DFT results

1. InGaZnO4 [P2/m], W on In's site next to a vacancy of Ga, an ordered alloy: hybrid DFT (HSE06) (remark: W_In–v_Ga(0) can rearrange into a lower defect; W_In–v_Ga can rearrange into a lower defect; W_In(+3) may not be converged; the host may rearrange around v_Ga(0); v_Ga can rearrange into a lower defect) E_bind for Fermi level in the middle of the gap (energy cost of separating the pair) 2.65 eV
2. NH4Ge3O4(BO4) [P-1], holes: r²SCAN with spin–orbit coupling (remark: The holes are so heavy that they may hop rather than move in bands, which the calculation assumes) maximum PF/τ at 300 K 2.2 ×10¹⁰ W/(m K² s), maximum PF/τ at 600 K 1.6 ×10¹⁰ W/(m K² s), maximum PF/τ at 900 K 1.4 ×10¹⁰ W/(m K² s)
3. ZnSn4Sb5 [R3m]: r²SCAN+rVV10 d_NN(Zn–Sb) 2.58 angstrom, d_NN(Sn–Sb) 2.80 angstrom
4. SSb4SeTe4, free-standing 2D crystal, -2% uniaxial strain along a shortest lattice vector: DFT (PBEsol) calculated energy band gap 0.80 eV
5. Mo2Pd3Pt [Pmm2]: DFT (r2SCAN) 4d-projected local density of states at the Fermi level per eV per molybdenum atom 1.10, 4d-projected local density of states at the Fermi level per eV per palladium atom 0.32, 5d-projected local density of states at the Fermi level per eV per platinum atom 0.36
6. Li2LaTa2O7 [I4/mmm]: DFT (r2SCAN) (remark: metallic, and in good metals electrons carry most of the heat) B/G 1.57, longitudinal elastic wave velocity (v_l) 5.41 km s⁻¹, transverse wave speed c_T 3.17 km s⁻¹, average acoustic velocity 3.52 km s⁻¹, Debye temperature 458 K, minimum lattice thermal conductivity κ_min 1.2 W m-1 K-1
7. P63/mmc RhTe(10-11) on C2/c Bi2Se3O10(11-1): r²SCAN+rVV10 (remark: this method failed a lab check: work of separation) ideal work of separation 0.21 J/m^2
8. F12RaSb2 [C2]: r²SCAN+rVV10 formation energy relative to the convex hull 0.0 meV/atom, cohesion energy 4.09 eV per atom, mass per unit volume 4.90 g/cc, ΔH_f (incl. SOC) -2.892 eV per atom